{"compound": "HfZr2Ni2Pd2As4", "space_group": "Pm", "method": "r2SCAN", "hull distance [meV per atom]": 36, "E_coh per atom [eV atom⁻¹]": 5.10, "N(EF) [per eV per atom]": 0.11, "band-structure Sommerfeld coefficient γ_band [mJ/(mol K²)]": 3.0, "theoretical density [g/cm³]": 8.68, "formation energy with SOC [eV atom⁻¹]": -0.854}
{"compound": "TaFe3B2", "space_group": "P6/mmm", "method": "r2SCAN", "hull distance [meV per atom]": 248, "E_coh per atom [eV atom⁻¹]": 5.89, "N(EF) [per eV per atom]": 0.45, "band-structure Sommerfeld coefficient γ_band [mJ/(mol K²)]": 6.36, "theoretical density [g/cm³]": 10.03, "formation energy with SOC [eV atom⁻¹]": -0.171}
{"compound": "SrNiP", "space_group": "Cmce", "method": "r2SCAN", "hull distance [meV per atom]": 0.0, "E_coh per atom [eV atom⁻¹]": 4.28, "N(EF) [per eV per atom]": 0.09, "band-structure Sommerfeld coefficient γ_band [mJ/(mol K²)]": 0.63, "theoretical density [g/cm³]": 4.80}
{"compound": "BaPt3As3", "space_group": "Pm-3n", "method": "r2SCAN", "hull distance [meV per atom]": 129, "E_coh per atom [eV atom⁻¹]": 4.64, "N(EF) [per eV per atom]": 0.65, "band-structure Sommerfeld coefficient γ_band [mJ/(mol K²)]": 10.78, "theoretical density [g/cm³]": 9.63, "formation energy with SOC [eV atom⁻¹]": -0.660}
{"compound": "Mg4In2Sn3", "space_group": "P-1", "method": "r2SCAN", "hull distance [meV per atom]": 115, "E_coh per atom [eV atom⁻¹]": 2.44, "N(EF) [per eV per atom]": 0.38, "band-structure Sommerfeld coefficient γ_band [mJ/(mol K²)]": 8.10, "theoretical density [g/cm³]": 5.31, "formation energy with SOC [eV atom⁻¹]": -0.058}
{"compound": "V3Fe", "space_group": "P4/mmm", "method": "r2SCAN", "hull distance [meV per atom]": 0.0, "E_coh per atom [eV atom⁻¹]": 4.75, "N(EF) [per eV per atom]": 0.65, "band-structure Sommerfeld coefficient γ_band [mJ/(mol K²)]": 6.12, "theoretical density [g/cm³]": 6.80}
{"compound": "TiCo4Si2", "space_group": "P42/mnm", "method": "r2SCAN", "hull distance [meV per atom]": 145, "E_coh per atom [eV atom⁻¹]": 5.09, "N(EF) [per eV per atom]": 0.72, "band-structure Sommerfeld coefficient γ_band [mJ/(mol K²)]": 11.90, "theoretical density [g/cm³]": 6.68}
{"compound": "La5ScIn6", "space_group": "Immm", "method": "r2SCAN", "hull distance [meV per atom]": 36, "E_coh per atom [eV atom⁻¹]": 3.78, "N(EF) [per eV per atom]": 0.49, "band-structure Sommerfeld coefficient γ_band [mJ/(mol K²)]": 13.8, "theoretical density [g/cm³]": 6.73}
{"compound": "RuRh6Zn", "space_group": "P4/mmm", "method": "r2SCAN", "hull distance [meV per atom]": 21, "E_coh per atom [eV atom⁻¹]": 5.14, "N(EF) [per eV per atom]": 0.91, "band-structure Sommerfeld coefficient γ_band [mJ/(mol K²)]": 17.20, "theoretical density [g/cm³]": 11.92}
{"compound": "HfRu6Al5", "space_group": "Immm", "method": "r2SCAN", "hull distance [meV per atom]": 0.0, "E_coh per atom [eV atom⁻¹]": 5.92, "N(EF) [per eV per atom]": 0.78, "band-structure Sommerfeld coefficient γ_band [mJ/(mol K²)]": 22.0, "theoretical density [g/cm³]": 9.16, "formation energy with SOC [eV atom⁻¹]": -0.745}
{"compound": "La2MnIr2", "space_group": "Immm", "method": "r2SCAN", "hull distance [meV per atom]": 4, "E_coh per atom [eV atom⁻¹]": 5.73, "N(EF) [per eV per atom]": 0.69, "band-structure Sommerfeld coefficient γ_band [mJ/(mol K²)]": 8.15, "theoretical density [g/cm³]": 10.7, "formation energy with SOC [eV atom⁻¹]": -0.648}
{"compound": "CaMnHf2N4", "space_group": "Cmcm", "method": "r2SCAN", "hull distance [meV per atom]": 87, "E_coh per atom [eV atom⁻¹]": 6.15, "N(EF) [per eV per atom]": 0.05, "band-structure Sommerfeld coefficient γ_band [mJ/(mol K²)]": 0.88, "theoretical density [g/cm³]": 8.38, "formation energy with SOC [eV atom⁻¹]": -1.494}
{"compound": "ordered W0.75Mo0.25", "space_group": "P4/mmm", "method": "r2SCAN", "hull distance [meV per atom]": 3, "E_coh per atom [eV atom⁻¹]": 7.38, "N(EF) [per eV per atom]": 0.48, "band-structure Sommerfeld coefficient γ_band [mJ/(mol K²)]": 1.12, "theoretical density [g/cm³]": 16.97, "formation energy with SOC [eV atom⁻¹]": 0.004}
{"compound": "Ni9Pt2Ge", "space_group": "P4/mmm", "method": "r2SCAN", "hull distance [meV per atom]": 21, "E_coh per atom [eV atom⁻¹]": 4.88, "N(EF) [per eV per atom]": 1.05, "band-structure Sommerfeld coefficient γ_band [mJ/(mol K²)]": 29.6, "theoretical density [g/cm³]": 11.81, "formation energy with SOC [eV atom⁻¹]": -0.119}
{"compound": "Hf3Co8Au", "space_group": "P3m1", "method": "r2SCAN", "hull distance [meV per atom]": 35, "E_coh per atom [eV atom⁻¹]": 5.27, "N(EF) [per eV per atom]": 1.01, "band-structure Sommerfeld coefficient γ_band [mJ/(mol K²)]": 28.6, "theoretical density [g/cm³]": 12.4, "formation energy with SOC [eV atom⁻¹]": -0.253}
{"compound": "CoNiCuGe", "space_group": "F-43m", "method": "r2SCAN", "hull distance [meV per atom]": 50, "E_coh per atom [eV atom⁻¹]": 4.37, "N(EF) [per eV per atom]": 0.32, "band-structure Sommerfeld coefficient γ_band [mJ/(mol K²)]": 2.96, "theoretical density [g/cm³]": 9.20}